Calculated properties

Ca2Zn5Si3 [P4mm] / r2SCAN meta-GGA / ε2 at 0.5 eV excluding the intraband (Drude) term: 11 / ε2 at 0.75 eV excluding the intraband (Drude) term: 10 / ε2 at 1 eV excluding the intraband (Drude) term: 20 / ε2 at 1.25 eV excluding the intraband (Drude) term: 19 / ε2 at 1.5 eV excluding the intraband (Drude) term: 17 / ε2 at 2 eV excluding the intraband (Drude) term: 18
Mn8Al [Fmmm], double counting: fixed, bands: r2scan, kelvin: 600 / r2SCAN+DMFT at 600 K with a fixed double counting, paramagnetic / band gap of the paramagnetic state from DMFT: 0.0 eV / largest long-time local moment (z component, paramagnetic DMFT): 3.02 μ_B / max. local √⟨m_z²⟩ (DMFT): 3.34 μ_B
rutile SnO2 [P42/mnm], -0.75% biaxial strain in the (100) plane / DFT (PBEsol) / min. optical phonon freq. at Γ (imag. as negative): 99.21 cm⁻¹
CuAuZn2 [Pmmn] / r2SCAN meta-GGA / first-neighbor distance r(Cu–Zn): 2.66 angstrom / first-neighbor distance r(Au–Zn): 2.67 angstrom
Pd6La2SiB [#166] / r2SCAN meta-GGA / ε2 at 0.5 eV excluding the intraband (Drude) term: 44 / ε2 at 0.75 eV excluding the intraband (Drude) term: 37 / ε2 at 1 eV excluding the intraband (Drude) term: 36 / ε2 at 1.25 eV excluding the intraband (Drude) term: 23 / ε2 at 1.5 eV excluding the intraband (Drude) term: 19 / ε2 at 2 eV excluding the intraband (Drude) term: 16
ScAgBaTe3 [#63] / r2SCAN+rVV10 / elastic modulus c11: 82.6 GPa / elastic modulus c12: 32.5 GPa / elastic modulus c13: 22.7 GPa / elastic modulus c22: 61.9 GPa / elastic modulus c23: 25.5 GPa / elastic modulus c33: 84.7 GPa
Rb7EuFe6O34P8 [#2] / r2SCAN+U / ΔHf: -2.4 eV per atom
CrErF6 [#225] / r2SCAN meta-GGA (remark: 4f moments left out; the magnetic order is undecided) / largest atomic magnetic moment: 2.40 μ_B / volume magnetization μ0M: 0.26 T
Sn3Na4S8 [#15] / r2SCAN meta-GGA / ratio of bulk to shear moduli (K/G): 2.40 / longitudinal sound velocity: 3.90 km/s / vt: 2.02 km/s / average acoustic velocity: 2.26 km/s / Debye temperature: 232 K / κ_min: 0.52 W/(m·K)
ordered Hf0.875Zr0.125O2 [#2] / r2SCAN meta-GGA / ratio of bulk to shear moduli (K/G): 2.00 / longitudinal sound velocity: 5.96 km/s / vt: 3.27 km/s / average acoustic velocity: 3.64 km/s / Debye temperature: 479 K / κ_min: 1.4 W/(m·K)
stannite CdCu2GeTe4, free holes / r2SCAN + SOC (remark: The undoped crystal's own electrons and holes change the coefficient by 10 μV/K or more up to 10¹⁹ per cm³ at 300 K, up to 10²⁰ at 600 K and up to 10²⁰ at 900 K, and the second set's often at heavier doping and lower temperature too. Those values, of which some even have their sign reversed, hang on the gap, and on giving electrons and holes the same relaxation time. r2SCAN usually makes a gap too narrow. HSE06 gives these bands a gap of 0.48 eV) / peak thermoelectric power factor per relaxation time at 300 K for a thermopower magnitude of 100 μV/K or more: 4.2 ×10¹⁰ W/(m K² s) / peak thermoelectric power factor per relaxation time at 600 K for a thermopower magnitude of 100 μV/K or more: 15 ×10¹⁰ W/(m K² s) / peak thermoelectric power factor per relaxation time at 900 K for a thermopower magnitude of 100 μV/K or more: 35 ×10¹⁰ W/(m K² s)
rock-salt YN, N vacancy / HSE06 hybrid DFT / E(+3/+2) - E_VBM: 0.16 eV / E_CBM - E(+3/+2): 0.93 eV
V3Ta2Si4 [#14] / r2SCAN meta-GGA / 5d-projected electron count per Ta site in the occupied bands: 4.2 / Ta 5d-band center vs. EF (occupied states): -3.34 eV / 3d-projected electron count per V site in the occupied bands: 4.1 / V 3d-band center vs. EF (occupied states): -2.39 eV / 3p-projected electron count per Si site in the occupied bands: 2.9 / Si 3p-band center vs. EF (occupied states): -4.49 eV
RuAsP [#31] / r2SCAN meta-GGA (remark: signs depend on the cell's orientation) / r33: -0.93 pm/V / r13: -0.82 pm/V / r23: -0.65 pm/V / r51: -0.42 pm/V / r42: -0.18 pm/V
Mg2Zn3SSe4 [R3m] / r2SCAN+SOC / electron effective mass: 0.18 m_0
Pb2AgBaF8 [#2] / HSE06 hybrid DFT / computed direct gap Eg^dir: 2.51 eV / computed SOC-corrected band gap: 2.46 eV
half-Heusler MgAuSn [F-43m] / PBEsol + SOC / median phonon energy weighted by contribution to the resistivity at 77 K: 10 meV
SnMnGeO6 [#149], temperature: 300 / Boltzmann equation in r2SCAN+U / mean fractional linewidth ⟨Γ/ω⟩ at T = 300 K from the r2SCAN+U phonon Boltzmann equation: 0.71 % / relative contribution of phonon coherences to the lattice thermal conductivity at 300 K (BTE, r2SCAN+U): 0.64 %
tetragonal chalcocite (Cu2S), S vacancy, optimal growth conditions for forming the defect / r2SCAN with HSE06 band edges / formation energy with the Fermi level at midgap: 1.23 eV
Y2SnF8 [C2/m], 119Sn Mössbauer spectrum / r2SCAN meta-GGA / δ(Sn) relative to CaSnO3 or SnO2: 4.70 mm/s / Sn Mössbauer ΔEQ: -0.65 mm/s / EFG tensor eigenvalue Vzz for Sn: 7.81 ×10²¹ V/m² / Sn quadrupolar asymmetry parameter ηQ: 0.16
Al4Ga2Hf3 [#12] / r2SCAN meta-GGA / average interband contribution to Im(ε) in the 800–2500 nm range: 43
C14H12MnN2O4S [#2] / HSE06 hybrid DFT / computed direct gap Eg^dir: 3.03 eV
AlGa2ScS6 [#15] / r2SCAN meta-GGA / ratio of bulk to shear moduli (K/G): 1.98 / longitudinal sound velocity: 6.29 km/s / vt: 3.46 km/s / average acoustic velocity: 3.85 km/s / Debye temperature: 422 K / κ_min: 1.0 W/(m·K)
Sb3GaS4Te2 [Cm] / rVV10 / electron effective mass: 0.37 m_0
AgGaSeS [Cc], electrons / r2SCAN + SOC / Seebeck coefficient at 900 K and a carrier concentration of 1e+18 cm⁻³: -396 μV K⁻¹ / Seebeck coefficient at 900 K and a carrier concentration of 1e+19 cm⁻³: -209 μV K⁻¹ / Seebeck coefficient at 900 K and a carrier concentration of 1e+20 cm⁻³: -75 μV K⁻¹
AuBa2Sb [#225], at 300 kelvin / r2SCAN+rVV10 / frequency at 50% cumulative lattice thermal conductivity: 49 cm⁻¹ / frequency at 90% cumulative lattice thermal conductivity: 96 cm⁻¹
Sc4Sb2TeSe [P2/m] / r2SCAN meta-GGA / 400–700 nm absorption cross section per volume of a sphere in water in the small-particle limit: 14 μm²/μm³ / 700–1350 nm absorption cross section per volume of a sphere in water in the small-particle limit: 11 μm²/μm³
AlGa5Mg6 [#71] / r2SCAN meta-GGA / density of states at the Fermi level: 0.31 per eV per atom
C7H4Cl4FGaO [P21/m] / r2SCAN+rVV10 / 2p-projected electron count per F site in the occupied bands: 5.3 / F 2p-band center vs. VBM (occupied states): -5.26 eV
amorphous Si55N22H17O6 at 2.617 g/cm³ / r2SCAN+rVV10 (remark: a learned potential made the glass) / Young's modulus: 143.905 GPa / average distance between bonded atoms: 1.992 angstrom / per-atom formation energy: -0.506 eV per atom / pressure (−Tr(σ)/3): 5.570 GPa
fibrous red P [P-1], interstitial P / r2SCAN+rVV10 with HSE06 band edges / zero-phonon energy for electron capture at a centre of charge 0: 1.22 eV / reorganization energy for electron capture by the q = 0 defect: 0.64 eV / PL band maximum ħω_max for radiative capture of a CBM electron in charge state 0: 0.58 eV / emission FWHM at 300 K for electron capture in charge state 0: 0.44 eV
β-V2Cu2O7 [#15] / r2SCAN+U / average on-site plus induced spin moment μs per Cu: 1 μ_B